LuNi (Pnma, No. 62) by r²SCAN => stiffness coefficient c11 120 GPa, stiffness coefficient c12 87.3 GPa, stiffness coefficient c13 65.7 GPa, stiffness coefficient c22 129 GPa, stiffness coefficient c23 87.0 GPa, stiffness coefficient c33 137 GPa
Ca₅Ni₁₇Ge₈ (Amm2, No. 38) by r²SCAN => stiffness coefficient c11 239 GPa, stiffness coefficient c12 81.7 GPa, stiffness coefficient c13 77.9 GPa, stiffness coefficient c22 181 GPa, stiffness coefficient c23 98.2 GPa, stiffness coefficient c33 157 GPa
La₂Au₆Sn (P3̄m1, No. 164) by r²SCAN => stiffness coefficient c11 112 GPa, stiffness coefficient c12 76.4 GPa, stiffness coefficient c13 90.1 GPa, stiffness coefficient c33 144 GPa, stiffness coefficient c44 31.2 GPa, stiffness coefficient c14 15.1 GPa
cubic perovskite BaNbO₃ by r²SCAN => stiffness coefficient c11 346 GPa, stiffness coefficient c12 105 GPa, stiffness coefficient c44 86.9 GPa
Y₈PdCu₂ (C2/m, No. 12) by r²SCAN => stiffness coefficient c44 31.3 GPa, stiffness coefficient c55 8.4 GPa, stiffness coefficient c66 34.2 GPa, stiffness coefficient c15 0.9 GPa, stiffness coefficient c25 -1.3 GPa, stiffness coefficient c35 -8.2 GPa
La₂P₃N₇ (C2/c, No. 15) by r²SCAN => stiffness coefficient c46 -10.7 GPa
La₂IrAgZn₄ (Amm2, No. 38) by r²SCAN (remark: elastically unstable) => stiffness coefficient c44 -6.8 GPa, stiffness coefficient c55 21.8 GPa, stiffness coefficient c66 51.6 GPa
AuInSn (P4₂/mmc, No. 131) by r²SCAN => stiffness coefficient c11 89.8 GPa, stiffness coefficient c12 63.8 GPa, stiffness coefficient c13 59.9 GPa, stiffness coefficient c33 96.9 GPa, stiffness coefficient c44 17.5 GPa, stiffness coefficient c66 19.5 GPa
LuOBr (P4/nmm, No. 129) by r2SCAN+rVV10 => stiffness coefficient c11 163 GPa, stiffness coefficient c12 41.3 GPa, stiffness coefficient c13 17.4 GPa, stiffness coefficient c33 31.9 GPa, stiffness coefficient c44 15.9 GPa, stiffness coefficient c66 56.3 GPa
YbPdIn₂ (Cmcm, No. 63) by r²SCAN => stiffness coefficient c11 112 GPa, stiffness coefficient c12 56.2 GPa, stiffness coefficient c13 71.3 GPa, stiffness coefficient c22 105 GPa, stiffness coefficient c23 54.2 GPa, stiffness coefficient c33 97.1 GPa
C₉H₁₀HoN₃O₉ (P1̄, No. 2) by r2SCAN+rVV10 => stiffness coefficient c44 14.9 GPa, stiffness coefficient c55 15.7 GPa, stiffness coefficient c66 19.9 GPa, stiffness coefficient c14 5.1 GPa, stiffness coefficient c15 -7.4 GPa, stiffness coefficient c16 15.1 GPa
Co₂Mn₃Fe(PO₄)₆ (P1, No. 1) by r2SCAN+U => stiffness coefficient c44 64.2 GPa, stiffness coefficient c55 49.5 GPa, stiffness coefficient c66 45.3 GPa, stiffness coefficient c14 1.5 GPa, stiffness coefficient c15 17.4 GPa, stiffness coefficient c16 -12.6 GPa
AgPtRhO4 (Imma) by r²SCAN => stiffness coefficient c44 53.5 GPa, stiffness coefficient c55 46.8 GPa, stiffness coefficient c66 27.0 GPa
LaIrPtAl₂ (P4/nmm, No. 129) by r²SCAN => stiffness coefficient c11 191 GPa, stiffness coefficient c12 112 GPa, stiffness coefficient c13 99.9 GPa, stiffness coefficient c33 183 GPa, stiffness coefficient c44 44.5 GPa, stiffness coefficient c66 42.4 GPa
HfTa₂P (Cmcm, No. 63) by r²SCAN => stiffness coefficient c11 313 GPa, stiffness coefficient c12 131 GPa, stiffness coefficient c13 142 GPa, stiffness coefficient c22 317 GPa, stiffness coefficient c23 133 GPa, stiffness coefficient c33 340 GPa
C₂H₈Cl₂N₄NiS₂ (Cc, No. 9) by r2SCAN+rVV10 => stiffness coefficient c44 7.2 GPa, stiffness coefficient c55 8.1 GPa, stiffness coefficient c66 7.1 GPa, stiffness coefficient c15 1.6 GPa, stiffness coefficient c25 -0.2 GPa, stiffness coefficient c35 2.8 GPa